{"compound": "TlSe-type In0.5Ga0.5Te", "system": "Pb_In center, 1 in 8", "method": "SevenNet-l3i5 (machine-learned potential)", "substitution energy [eV]": 0.0}
{"compound": "intermetallic Sc4Mg3", "space_group": "I4/mmm, #139", "method": "PBEsol", "remark": "the magnetic order is undecided", "total magnetic moment per atom [Bohr magnetons per atom]": 0.2}